Simulation summary

AgGaAl2As2Te2 (#115), carriers: electrons; full matrix elements in PBEsol, on HSE06's bands; electron mobility from full matrix elements 1900 cm²/(V s)